Q: What does r2SCANh give for CaY2ReIrH12 in No. 160?
A: The volume per atom is 10 Å3/atom.

Task: estimate the r2SCAN result for Pd3Pb3Bi4 in No. 63.
Answer: volume per atom 27 Å3/atom